Simulation summary

Compound; Space group; Functional; Result
ordered Hf2.5Zr0.5N2; C2/m, No. 12; DFT-r2SCAN; bulk elastic modulus 212 GPa
Li6VCl8 Suzuki phase; -; r2SCAN+U; energy separation to the next valence band of the same spin 0.00 eV
In5N2As2Sb; R3m, No. 160; PET-MAD-S 1.6 (machine-learned potential); "modulus of rigidity (Hill average) 22.77 GPa; Hill Young's modulus E_H 61.38 GPa; elastic stiffness constant C11 96.38 GPa; elastic stiffness constant C12 48.51 GPa; elastic stiffness constant C13 46.48 GPa; elastic stiffness constant C33 135.5 GPa"
Cu3Mn3Te8; R-3m, No. 166; DFT-r2SCAN; "highest magnetic moment on any atom 3.84 μB; μ_0M_s 0.33 T; abs(P(E_F)) 21 %; E(lowest non-FM order) − E(FM) 34 meV per magnetic atom"
Mn3Al; Pmmm, No. 47; DFT-r2SCAN; largest sphere-integrated spin magnetisation 3.38 μB
Tl3Ce2NpS6; C2/m, No. 12; r2SCAN+rVV10; "cohesive energy 4.88 eV atom⁻¹; calculated density 6.59 g/cm3; E_form (SOC) -1.561 eV atom⁻¹"
C15H13N3O5; P-1, No. 2; r2SCAN+rVV10 shifted to the HSE06 gap; "calculated E_onset − E_g 0.02 eV; photon energy hν at the 10 per micron onset of direct absorption 2.77 eV; direct contribution to the absorption coefficient at 589 nm 0.00 per μm; limiting efficiency of a 0.5-micrometre-thick solar cell based on the direct absorption spectrum 8.9 %"
YHfPd6; P4/mmm, No. 123; DFT-r2SCAN; ρλ figure of merit along the worst transport axis 26.1 ×10⁻¹⁶ Ω m²